Formula	Space group	Method	Reflectance at a wavelength of 450 nm [%]	Reflectance at a wavelength of 550 nm [%]	Reflectance at a wavelength of 633 nm [%]	Reflectance at a wavelength of 650 nm [%]
La2NiRhZn4	Amm2	DFT (r2SCAN)	55	53	51	51
Pd2Cu4Au3	C2/m	DFT (r2SCAN)	53	60	63	63
SrCuTe2Se4	I-42m	r2SCAN+rVV10	33	37	41	43
TiIrAl	P6_3/mmc	DFT (r2SCAN)	58	58	63	64
ScAu8	I4/mmm	DFT (r2SCAN)	50	41	67	69
Ti2Pd8As	Immm	DFT (r2SCAN)	57	59	57	58
Ba2Pd6SnSi	C2/m	DFT (r2SCAN)	51	51	51	51
Pt9GaSn2	P4/mmm	DFT (r2SCAN)	60	63	64	64
B20 PdGa	-	DFT (r2SCAN)	51	62	56	54
Nb4MoMn	P4/mmm	DFT (r2SCAN)	61	62	63	63
Y8PtIn2	C2/m	DFT (r2SCAN)	46	52	57	57
CaMgGa2Al2	P-3m1	DFT (r2SCAN)	69	62	63	63
YAuIn2	P4/mmm	DFT (r2SCAN)	66	69	70	70
NbWRhIr	I-4m2	DFT (r2SCAN)	61	62	58	57
Sc2Zn3Al3	Pmmm	DFT (r2SCAN)	54	57	54	54
Ta5W3	P4/mmm	DFT (r2SCAN)	50	52	52	52
SbTe3	P4/mmm	r2SCAN+rVV10	93	94	95	95
MgPd2Pt4	C2/m	DFT (r2SCAN)	66	69	72	72
AcMgPtZn2	Imm2	DFT (r2SCAN)	56	56	72	73
Mo3PtB3	Cmcm	DFT (r2SCAN)	53	60	61	61
Cu2ZrIn	P6_3/mmc	DFT (r2SCAN)	47	53	55	54
ScZr3Rh12	P4/mmm	DFT (r2SCAN)	54	53	69	69
Sr3Au4Ga4	Immm	DFT (r2SCAN)	59	68	69	68
MgPdAl	Pbcm	DFT (r2SCAN)	58	61	65	66
Mg2Au4InSn	R-3m	DFT (r2SCAN)	82	81	82	81
Mg2Ir5GaSi2	P4/mbm	DFT (r2SCAN)	47	55	56	56
Y2Nb3Si4	P2_1/c	DFT (r2SCAN)	46	46	48	48
MgAg4Ga2	Fddd	DFT (r2SCAN)	73	75	73	73
Rh2HfGa	I4/mmm	DFT (r2SCAN)	47	45	49	51
La3Pt7B2	R-3m	DFT (r2SCAN)	45	51	57	58
TaNb2Ru	P4/mmm	DFT (r2SCAN)	65	71	70	69
Sc5CCl8	C2/m	DFT (r2SCAN)	11	27	20	20